| Compound | Symmetry | System | Method | Remark | V/N [Å³/atom] |
|---|---|---|---|---|---|
| PbSnSSe | R3m, No. 160 | -0.8% uniaxial strain along [1-100] | DFT-PBEsol | - | 26 |
| Sc<sub>4</sub>Rh<sub>2</sub>CoPd | C2/m, No. 12 | - | DFT-PBEsol | - | 16 |
| NaCu4O(PO4)2Cl | P21/c | - | r2SCAN+U | - | 12 |
| ScTi2Nb3Mo3Ga3 | Cmm2 | - | DFT-HSE06 | - | 16 |
| Ba<sub>2</sub>ZrSnO<sub>6</sub> | P4/mmm, No. 123 | - | DFT-PBEsol | - | 14 |
| Zr<sub>3</sub>Ir<sub>2</sub>RhIn<sub>3</sub> | P-62m, No. 189 | - | DFT-PBEsol | - | 18 |
| Ag<sub>2</sub>AuZn<sub>6</sub> | C2/m, No. 12 | - | DFT-r2SCAN | - | 16 |
| BaAuSF | Cmme, No. 67 | - | DFT-r2SCAN | - | 22 |
| Nb<sub>5</sub>Si | Cmmm, No. 65 | - | DFT-HSE06 | - | 17 |
| TiCo<sub>5</sub>S<sub>6</sub> | P-31m, No. 162 | - | DFT-HSE06 | - | 13 |
| 1T-zirconium disulfide | - | - | r2SCAN+rVV10 | - | 23 |
| Zr<sub>3</sub>Ti<sub>2</sub>Pt<sub>3</sub> | P6<sub>3</sub>/mcm, No. 193 | - | DFT-r2SCAN | - | 18 |
| GaB2NSb2 | P3m1 | - | PET-MAD-S 1.6 (machine-learned potential) | - | 16 |
| CaCeCuSe<sub>3</sub> | Cmcm, No. 63 | - | r2SCAN+rVV10 | - | 24 |
| Nb3Mn3Si2B | P-62m | - | DFT-r2SCAN | - | 13 |
| Nb3MoS8 | R3m | -1.5% biaxial strain in the (0001) plane | GFN1-xTB (tight binding) | doubtful: it relaxed to a cell whose proportions differ from the given one's by over 8% | 16 |